[r²SCAN+DMFT at 600 K with a fixed double counting, paramagnetic, with an assumed rate for phonons] CoFeB (Fmmm, No. 69): DMFT resistivity at 600 K = 71 μΩ cm
[r²SCAN+DMFT at 600 K with a fixed double counting, paramagnetic, with an assumed rate for phonons] ε-Al8Fe5: DMFT resistivity at 600 K = 186 μΩ cm